DFT results

crystal & symmetry & case & functional & result \\
\hline
rhombohedral Ga$_4$Al$_3$Sb$_4$As$_3$ & #160 & - & r2SCAN & E$_f$ -0.3 eV atom⁻¹ \\
orthorhombic RbTaTeO$_6$ & #74 & - & r2SCAN & E$_f$ -2.1 eV atom⁻¹ \\
Rh2Si on Si(111) & - & - & r2SCAN & interfacial energy 0.29 J/m^2 \\
orthorhombic SO$_2$ & #41 & - & r2SCAN+rVV10 & maximum phonon wavenumber 1355 cm⁻¹; highest long-wavelength LO phonon frequency ω$_{LO}$ 1355 cm⁻¹; DOS-weighted average phonon frequency ω$_{av}$ 402 cm⁻¹; Debye temperature from the mean lattice vibrational frequency 770 K; widest gap in the phonon density of states 599 cm⁻¹; zero-point energy 74.7 meV per atom \\
TiNbSe4 & C2/m & - & r2SCAN+rVV10 & magnitude of e²qQ/h at the Nb site 50.1 MHz; max. NQR freq. (Nb) 8.33 MHz \\
tetragonal Au$_3$Mg$_4$ & #139 & ε$_{biax}$ = +2.4% in the (110) plane & r2SCAN & average DOS within approximately ±0.2 eV of the Fermi level 0.299 states/eV per atom; E(ε) − E(0) 9.906 meV per atom; average in-plane normal stress (+ tensile, − compressive) 3.344 GPa \\
orthorhombic Zr$_3$AlN & #63 & - & r2SCAN & volume 17 Å3/atom \\
cubic CrMnRuSn & #216 & - & r2SCAN & 5s orbital population per Sn atom (occupied states) 1.3; occupied Sn 5s band center relative to the Fermi level -8.63 eV; 5p orbital population per Sn atom (occupied states) 3.0; occupied Sn 5p band center relative to the Fermi level -3.95 eV \\